* wurtzite GaN, complex of Mn substituting for Ga and an interstitial H atom: HSE binding energy (positive if they attract) (Mn_Ga(+1) + H_i(+1) → Mn_Ga–H_i(+2)) -0.05 eV, binding energy (positive if they attract) (Mn_Ga(0) + H_i(+1) → Mn_Ga–H_i(+1)) 0.58 eV, binding energy (positive if they attract) (Mn_Ga(-1) + H_i(+1) → Mn_Ga–H_i(0)) 1.10 eV
* melt-quenched amorphous HfO2-Y2O3 (28.2 mol% Y2O3, balance HfO2): r2SCAN+rVV10 (remark: a learned potential made the glass) density 7.691 g/cm³, Young's modulus 130.186 GPa, mean coordination of the cations 6.450, mean bond length 2.195 Å, formation energy -3.801 eV/atom
* LaAlSeS (space group Pm, no. 6): GGA-PBEsol bulk modulus 68 GPa
* ScTi3In3 (space group P63/m), (0001) surface, 11.7 Å film: r2SCAN+D3(BJ)-ATM (remark: doubtful: it includes the strain energy of another functional's geometry) surface energy 1.45 J/m²
* KCaInSe3 (space group Cmcm, no. 63): r2SCAN+rVV10 quadrupole coupling size (Ca) 2.13 MHz, highest NQR line (Ca) 0.456 MHz, field gradient Vzz (In) -12.3 ×10²¹ V/m², field gradient's asymmetry (In) 0.42, quadrupole coupling size (In) 230 MHz, highest NQR line (In) 37.8 MHz
* LiMg2Fe3Te6 (space group P-31m, no. 162): r²SCAN bulk modulus 51 GPa
* BaZnBe2(BO3)2F2 (space group P-3, no. 147): HSE calculated least direct gap 7.54 eV, calculated band gap with spin-orbit coupling 7.27 eV
* Ti4Mo2Ge3C3 (space group C2/c, no. 15): r²SCAN volume 13.2 Å³ per atom
* GeS2 (space group P4_2/nmc, no. 137), Ge vacancy: r2SCAN+rVV10 with HSE06 band edges zero phonon line (hole capture at charge -1) 1.41 eV, classical barrier to nonradiative capture (hole capture at charge -1) 0.03 eV
* Nb2Fe3Ge (space group P6_3/mmc, no. 194): r²SCAN shear modulus 92.5 GPa, Young's modulus 236 GPa, Poisson ratio 0.28, density 8.50 g/cm³, hydrostatic bulk modulus 173 GPa, universal anisotropy index 0.25
* CuSiO3·H2O (space group R-3, no. 148): RPBE elastic constant C33 142 GPa, elastic constant C44 36.5 GPa, elastic constant C66 35.3 GPa
* Ti4IrGa (space group C2/m, no. 12): r²SCAN states at Fermi level with spin-orbit coupling 0.65 per eV per atom
* CaNpTcO6 (space group P-31c, no. 163): HSE calculated band gap 2.32 eV
* Ra2OAtF (space group C2/m, no. 12): r2SCAN+rVV10 electron density of states mass 0.29 m_e, effective density of conduction states at 300 K 3.8e+18 per cm³, distance to the next conduction band 1.45 eV, hole mass 5.9 m_e, hole density of states mass 12 m_e, effective density of valence states at 300 K 1.1e+21 per cm³
* monolayer PtS2/Ti(11-20): r2SCAN+rVV10 (remark: the sheet didn't stay whole) unrelaxed work of separation 10.359 J/m², spacing 0.569 Å, work function of the contact 3.348 eV, change of vacuum level on adding the sheet 2.148 eV
* NaAlMo2O8 (space group C2/c): r²SCAN hole mass (along b) 4.6 m_e, hole mass (at 12° from the normal to the bc plane) 6.5 m_e, hole mass (at 12° from c) 9.2 m_e